Computed values

Q: What does r²SCAN+U and HSE06 give for Ti2V2O7 in P1?
A: The frequency of the strongest IR mode is 612 cm^-1, the IR intensity of the most intense mode is 2022 km/mol, the IR intensity summed over all modes is 11700 km/mol and the maximum polar LO phonon wavenumber is 864 cm^-1.

Q: What does r²SCAN give for BeCdSn2P4 in I-4?
A: The frequency of the strongest IR mode is 478 cm^-1, the IR intensity of the most intense mode is 1031 km/mol, the IR intensity summed over all modes is 2829 km/mol and the maximum polar LO phonon wavenumber is 528 cm^-1.

Q: What does r²SCAN+U and HSE06 give for Cs2VF6 in Cmcm?
A: The frequency of the strongest IR mode is 545 cm^-1, the IR intensity of the most intense mode is 731 km/mol, the IR intensity summed over all modes is 2589 km/mol and the maximum polar LO phonon wavenumber is 701 cm^-1.

Task: estimate the r²SCAN result for rubidium lanthanum tantalate (RbLaTa2O7) in P4/mmm.
Answer: frequency of the strongest IR mode 204 cm^-1, IR intensity of the most intense mode 4111 km/mol, IR intensity summed over all modes 11890 km/mol and maximum polar LO phonon wavenumber 923 cm^-1

Q: What does r²SCAN+U and HSE06 give for BaCo2(PO4)2 in P21/c?
A: The frequency of the strongest IR mode is 1023 cm^-1, the IR intensity of the most intense mode is 1821 km/mol, the IR intensity summed over all modes is 7860 km/mol and the maximum polar LO phonon wavenumber is 1157 cm^-1.